## huntite-type yttrium chromium borate
r²SCAN+U results
C11: 382 GPa
C12: 177 GPa
C13: 117 GPa
C33: 233 GPa
C44: 67.5 GPa
C14: 42.7 GPa

## boron disulfide (BS2) (#14)
r²SCAN+rVV10 results
C46: 1.0 GPa

## Y3SiO (#62)
DFT (r2SCAN) results
C11: 143 GPa
C12: 64.3 GPa
C13: 45.9 GPa
C22: 169 GPa
C23: 56.5 GPa
C33: 155 GPa

## NbTaSc2C4 (#10)
DFT (r2SCAN) results
C44: 182 GPa
C55: 180 GPa
C66: 187 GPa
C15: -13.7 GPa
C25: 14.4 GPa
C35: 0.5 GPa

## PdSr3Ba6 (#166)
DFT (r2SCAN) results
C11: 19.7 GPa
C12: 8.1 GPa
C13: 3.8 GPa
C33: 22.5 GPa
C44: 4.3 GPa
C14: 0.9 GPa

## Ag2BaGeSe3S (#1)
r²SCAN+rVV10 results
C11: 66.3 GPa
C12: 33.4 GPa
C13: 32.4 GPa
C22: 57.7 GPa
C23: 33.2 GPa
C33: 84.0 GPa

## Bi2Y4Sb (#122)
r²SCAN+rVV10 results
C11: 124 GPa
C12: 35.7 GPa
C13: 36.4 GPa
C33: 123 GPa
C44: 26.8 GPa
C66: 27.2 GPa

## Be2K2Si3O9 (#14)
DFT (r2SCAN) results
C46: -1.3 GPa